Q: What does r²SCAN give for rhombohedral CuO6Sn2Zn (space group R3, No. 146)?
A: The unit cell volume (hexagonal axes) is 341.7 Å³, the number of formula units Z is 3 and the volume per atom is 11.39 Å³.

Task: estimate the r²SCAN result for hexagonal Co3CuNiY (space group P-6m2, No. 187).
Answer: cell volume V (Z = 1) 82.26 Å³

Task: estimate the r²SCAN result for tetragonal BiNiPd6 (space group P4/mmm, No. 123) (remark: doubtful).
Answer: cell volume (Z = 1) 125.2 Å³ and volume per atom 15.65 Å³

Q: What does BEEF-vdW give for cubic Co4ReY (space group F-43m, No. 216)?
A: The volume of the unit cell (24 atoms) is 336.9 Å³.